DFT results

Within r²SCAN+rVV10, Ga$_{2}$Te$_{2}$Se (space group Cc, monoclinic) is found to have a phonon entropy S$_{ph}$(50 K) of 35.5 J/(mol K), a phonon entropy S$_{ph}$(100 K) of 85.0 J/(mol K), a phonon entropy S$_{ph}$(200 K) of 156.0 J/(mol K), a phonon entropy S$_{ph}$(298 K) of 202.5 J/(mol K), a phonon entropy S$_{ph}$(600 K) of 287.5 J/(mol K) and a phonon entropy S$_{ph}$(1000 K) of 351.0 J/(mol K).

Within r²SCAN+rVV10, ScSbS$_{3}$ (space group P2$_{1}$/m, monoclinic) is found to have a phonon entropy S$_{ph}$(50 K) of 14.0 J/(mol K), a phonon entropy S$_{ph}$(100 K) of 46.5 J/(mol K), a phonon entropy S$_{ph}$(200 K) of 107.0 J/(mol K), a phonon entropy S$_{ph}$(298 K) of 151.0 J/(mol K), a phonon entropy S$_{ph}$(600 K) of 234.5 J/(mol K) and a phonon entropy S$_{ph}$(1000 K) of 297.0 J/(mol K).

Within r²SCAN+U, Sr$_{6}$InCrB$_{6}$O$_{18}$ (space group R-3, rhombohedral) is found to have a phonon entropy S$_{ph}$(50 K) of 35 J/(mol K), a phonon entropy S$_{ph}$(100 K) of 147 J/(mol K), a phonon entropy S$_{ph}$(200 K) of 381 J/(mol K), a phonon entropy S$_{ph}$(298 K) of 576 J/(mol K), a phonon entropy S$_{ph}$(600 K) of 1008 J/(mol K) and a phonon entropy S$_{ph}$(1000 K) of 1376 J/(mol K).

Within r²SCAN, MgCo$_{2}$S$_{4}$ (magnesium cobalt sulfide) (space group Fd-3m, cubic) is found to have a phonon entropy S$_{ph}$(50 K) of 5.6 J/(mol K), a phonon entropy S$_{ph}$(100 K) of 29.4 J/(mol K), a phonon entropy S$_{ph}$(200 K) of 94.5 J/(mol K), a phonon entropy S$_{ph}$(298 K) of 149.8 J/(mol K), a phonon entropy S$_{ph}$(600 K) of 261.8 J/(mol K) and a phonon entropy S$_{ph}$(1000 K) of 348.6 J/(mol K).

CsIOF$_{4}$ (space group Pnma, orthorhombic) was studied in r²SCAN, where its phonon entropy S$_{ph}$(50 K) equals 50.4 J/(mol K), its phonon entropy S$_{ph}$(100 K) equals 106.4 J/(mol K), its phonon entropy S$_{ph}$(200 K) equals 186.2 J/(mol K), its phonon entropy S$_{ph}$(298 K) equals 242.9 J/(mol K), its phonon entropy S$_{ph}$(600 K) equals 354.2 J/(mol K) and its phonon entropy S$_{ph}$(1000 K) equals 441.0 J/(mol K).

Cr$_{3}$NiMg$_{2}$S$_{8}$ (space group R-3m, rhombohedral) was studied in r²SCAN, where its phonon entropy S$_{ph}$(50 K) equals 20 J/(mol K), its phonon entropy S$_{ph}$(100 K) equals 83 J/(mol K), its phonon entropy S$_{ph}$(200 K) equals 228 J/(mol K), its phonon entropy S$_{ph}$(298 K) equals 343 J/(mol K), its phonon entropy S$_{ph}$(600 K) equals 571 J/(mol K) and its phonon entropy S$_{ph}$(1000 K) equals 745 J/(mol K).

Within r²SCAN, wadsleyite (Mg2SiO4) (space group Imma) is found to have a phonon entropy S$_{ph}$(50 K) of 1.4 J/(mol K), a phonon entropy S$_{ph}$(100 K) of 9.8 J/(mol K), a phonon entropy S$_{ph}$(200 K) of 46.2 J/(mol K), a phonon entropy S$_{ph}$(298 K) of 85.4 J/(mol K), a phonon entropy S$_{ph}$(600 K) of 181.3 J/(mol K) and a phonon entropy S$_{ph}$(1000 K) of 263.9 J/(mol K). As measured, Mg2SiO4 (Imma) has a standard entropy of 86.4 J/(mol K) (wadsleyite, 298 K, calorimetry).

CuAu3 (space group Pm-3m) was studied in r²SCAN, where its phonon entropy S$_{ph}$(50 K) equals 36.0 J/(mol K), its phonon entropy S$_{ph}$(100 K) equals 85.6 J/(mol K), its phonon entropy S$_{ph}$(200 K) equals 148.4 J/(mol K), its phonon entropy S$_{ph}$(298 K) equals 187.2 J/(mol K), its phonon entropy S$_{ph}$(600 K) equals 256.4 J/(mol K) and its phonon entropy S$_{ph}$(1000 K) equals 307.2 J/(mol K).

Within r²SCAN, RuNb$_{2}$B$_{2}$ (space group P4/mnc, tetragonal) is found to have a phonon entropy S$_{ph}$(50 K) of 3.5 J/(mol K), a phonon entropy S$_{ph}$(100 K) of 22.0 J/(mol K), a phonon entropy S$_{ph}$(200 K) of 65.0 J/(mol K), a phonon entropy S$_{ph}$(298 K) of 101.0 J/(mol K), a phonon entropy S$_{ph}$(600 K) of 177.5 J/(mol K) and a phonon entropy S$_{ph}$(1000 K) of 238.5 J/(mol K).

ZrPtGe (space group F-43m) was studied in r²SCAN, where its phonon entropy S$_{ph}$(50 K) equals 8.7 J/(mol K), its phonon entropy S$_{ph}$(100 K) equals 32.1 J/(mol K), its phonon entropy S$_{ph}$(200 K) equals 72.6 J/(mol K), its phonon entropy S$_{ph}$(298 K) equals 99.9 J/(mol K), its phonon entropy S$_{ph}$(600 K) equals 150.9 J/(mol K) and its phonon entropy S$_{ph}$(1000 K) equals 188.7 J/(mol K).

Within r²SCAN, HoTiSi (space group P4/nmm) is found to have a phonon entropy S$_{ph}$(50 K) of 8.1 J/(mol K), a phonon entropy S$_{ph}$(100 K) of 28.5 J/(mol K), a phonon entropy S$_{ph}$(200 K) of 65.4 J/(mol K), a phonon entropy S$_{ph}$(298 K) of 91.5 J/(mol K), a phonon entropy S$_{ph}$(600 K) of 141.6 J/(mol K) and a phonon entropy S$_{ph}$(1000 K) of 179.4 J/(mol K).

Within r²SCAN+rVV10, Sr$_{5}$Sb$_{3}$ (space group P6$_{3}$/mcm, hexagonal) is found to have a phonon entropy S$_{ph}$(50 K) of 68.0 J/(mol K), a phonon entropy S$_{ph}$(100 K) of 167.2 J/(mol K), a phonon entropy S$_{ph}$(200 K) of 292.8 J/(mol K), a phonon entropy S$_{ph}$(298 K) of 370.4 J/(mol K), a phonon entropy S$_{ph}$(600 K) of 508.0 J/(mol K) and a phonon entropy S$_{ph}$(1000 K) of 609.6 J/(mol K).

NaTiO$_{5}$As (space group P2$_{1}$/c, monoclinic) was studied in r²SCAN, where its phonon entropy S$_{ph}$(50 K) equals 8.8 J/(mol K), its phonon entropy S$_{ph}$(100 K) equals 36.0 J/(mol K), its phonon entropy S$_{ph}$(200 K) equals 98.4 J/(mol K), its phonon entropy S$_{ph}$(298 K) equals 152.0 J/(mol K), its phonon entropy S$_{ph}$(600 K) equals 268.0 J/(mol K) and its phonon entropy S$_{ph}$(1000 K) equals 364.0 J/(mol K).

Within r²SCAN+rVV10, Nb2Se9 (space group P-1) is found to have a phonon entropy S$_{ph}$(50 K) of 59 J/(mol K), a phonon entropy S$_{ph}$(100 K) of 152 J/(mol K), a phonon entropy S$_{ph}$(200 K) of 297 J/(mol K), a phonon entropy S$_{ph}$(298 K) of 397 J/(mol K), a phonon entropy S$_{ph}$(600 K) of 582 J/(mol K) and a phonon entropy S$_{ph}$(1000 K) of 720 J/(mol K).

Within r²SCAN, Ca$_{3}$GeO$_{4}$Cl$_{2}$ (space group Pnma, orthorhombic) is found to have a phonon entropy S$_{ph}$(50 K) of 22 J/(mol K), a phonon entropy S$_{ph}$(100 K) of 73 J/(mol K), a phonon entropy S$_{ph}$(200 K) of 173 J/(mol K), a phonon entropy S$_{ph}$(298 K) of 249 J/(mol K), a phonon entropy S$_{ph}$(600 K) of 405 J/(mol K) and a phonon entropy S$_{ph}$(1000 K) of 528 J/(mol K).

RuP$_{3}$O$_{9}$ (space group P-1, triclinic) was studied in r²SCAN, where its phonon entropy S$_{ph}$(100 K) equals 46 J/(mol K), its phonon entropy S$_{ph}$(200 K) equals 121 J/(mol K), its phonon entropy S$_{ph}$(298 K) equals 190 J/(mol K), its phonon entropy S$_{ph}$(600 K) equals 356 J/(mol K) and its phonon entropy S$_{ph}$(1000 K) equals 503 J/(mol K).

half-Heusler BiNiLu (space group F-43m, cubic) was studied in r²SCAN, where its phonon entropy S$_{ph}$(50 K) equals 15.0 J/(mol K), its phonon entropy S$_{ph}$(100 K) equals 45.9 J/(mol K), its phonon entropy S$_{ph}$(200 K) equals 90.3 J/(mol K), its phonon entropy S$_{ph}$(298 K) equals 118.8 J/(mol K), its phonon entropy S$_{ph}$(600 K) equals 170.1 J/(mol K) and its phonon entropy S$_{ph}$(1000 K) equals 208.2 J/(mol K).

melilite-type Be$_{2}$Ho$_{2}$SiO$_{7}$ was studied in r²SCAN, where its phonon entropy S$_{ph}$(50 K) equals 11 J/(mol K), its phonon entropy S$_{ph}$(100 K) equals 41 J/(mol K), its phonon entropy S$_{ph}$(200 K) equals 112 J/(mol K), its phonon entropy S$_{ph}$(298 K) equals 179 J/(mol K), its phonon entropy S$_{ph}$(600 K) equals 341 J/(mol K) and its phonon entropy S$_{ph}$(1000 K) equals 481 J/(mol K).

Within r²SCAN+rVV10, defect chalcopyrite zinc indium telluride (ZnIn2Te4) is found to have a phonon entropy S$_{ph}$(50 K) of 60.9 J/(mol K), a phonon entropy S$_{ph}$(100 K) of 139.3 J/(mol K), a phonon entropy S$_{ph}$(200 K) of 245.0 J/(mol K), a phonon entropy S$_{ph}$(298 K) of 312.2 J/(mol K), a phonon entropy S$_{ph}$(600 K) of 431.9 J/(mol K) and a phonon entropy S$_{ph}$(1000 K) of 520.8 J/(mol K).

Within r²SCAN, MgGeN$_{2}$ (magnesium germanium nitride) (space group Cm, monoclinic) is found to have a phonon entropy S$_{ph}$(50 K) of 1.6 J/(mol K), a phonon entropy S$_{ph}$(100 K) of 9.6 J/(mol K), a phonon entropy S$_{ph}$(200 K) of 33.2 J/(mol K), a phonon entropy S$_{ph}$(298 K) of 56.8 J/(mol K), a phonon entropy S$_{ph}$(600 K) of 112.8 J/(mol K) and a phonon entropy S$_{ph}$(1000 K) of 160.4 J/(mol K).

Within r²SCAN+rVV10, BiMg$_{2}$CaAs (space group P3m1, trigonal) is found to have a phonon entropy S$_{ph}$(50 K) of 21.5 J/(mol K), a phonon entropy S$_{ph}$(100 K) of 62.5 J/(mol K), a phonon entropy S$_{ph}$(200 K) of 129.5 J/(mol K), a phonon entropy S$_{ph}$(298 K) of 175.0 J/(mol K), a phonon entropy S$_{ph}$(600 K) of 259.5 J/(mol K) and a phonon entropy S$_{ph}$(1000 K) of 322.5 J/(mol K).

AlGaAg$_{2}$S$_{4}$ (space group I-4, tetragonal) was studied in r²SCAN, where its phonon entropy S$_{ph}$(50 K) equals 44.8 J/(mol K), its phonon entropy S$_{ph}$(100 K) equals 101.6 J/(mol K), its phonon entropy S$_{ph}$(200 K) equals 194.4 J/(mol K), its phonon entropy S$_{ph}$(298 K) equals 261.6 J/(mol K), its phonon entropy S$_{ph}$(600 K) equals 392.8 J/(mol K) and its phonon entropy S$_{ph}$(1000 K) equals 492.8 J/(mol K).

CrUO$_{4}$ (chromium uranate) (space group Pbcn, orthorhombic) was studied in r²SCAN+U, where its phonon entropy S$_{ph}$(50 K) equals 6.6 J/(mol K), its phonon entropy S$_{ph}$(100 K) equals 25.2 J/(mol K), its phonon entropy S$_{ph}$(200 K) equals 71.4 J/(mol K), its phonon entropy S$_{ph}$(298 K) equals 112.8 J/(mol K), its phonon entropy S$_{ph}$(600 K) equals 203.4 J/(mol K) and its phonon entropy S$_{ph}$(1000 K) equals 276.6 J/(mol K).

Within r²SCAN+U, ScFeMgO$_{4}$ (space group Imma, orthorhombic) is found to have a phonon entropy S$_{ph}$(50 K) of 2.8 J/(mol K), a phonon entropy S$_{ph}$(100 K) of 17.5 J/(mol K), a phonon entropy S$_{ph}$(200 K) of 64.4 J/(mol K), a phonon entropy S$_{ph}$(298 K) of 110.6 J/(mol K), a phonon entropy S$_{ph}$(600 K) of 214.9 J/(mol K) and a phonon entropy S$_{ph}$(1000 K) of 299.6 J/(mol K).